Calculations on CeOI2 (R3m, rhombohedral) with r2SCAN+rVV10 yield a layer electron affinity of 5.56 eV, a layer thickness between outermost nuclei of 4.73 Å, a layer strain when freed of 0.0 %, a layer spacing in the crystal of 8.14 Å and a shortest contact between layers of 4.11 Å.
With r2SCAN+rVV10, we obtain for NaBiGeS3 (P21/m, monoclinic) a layer electron affinity of 3.65 eV, a layer thickness between outermost nuclei of 9.85 Å, a layer spacing in the crystal of 10.94 Å and a shortest contact between layers of 2.93 Å.
Calculations on Cd(H2PO3)2·H2O (P-1) with r2SCAN+rVV10 yield a layer electron affinity of 1.31 eV, a layer thickness between outermost nuclei of 7.02 Å, a layer spacing in the crystal of 6.54 Å and a shortest contact between layers of 1.60 Å.
With r2SCAN+rVV10, we obtain for MnTa2S6 (C2/m, monoclinic) a layer electron affinity of 5.57 eV, a layer thickness between outermost nuclei of 3.62 Å, a layer spacing in the crystal of 5.96 Å and a shortest contact between layers of 3.42 Å.
With r2SCAN+rVV10, we obtain for WS2 (P-6m2, hexagonal) a layer electron affinity of 3.98 eV, a layer thickness between outermost nuclei of 3.12 Å, a layer strain when freed of 0.0 %, a layer spacing in the crystal of 6.44 Å and a shortest contact between layers of 3.62 Å.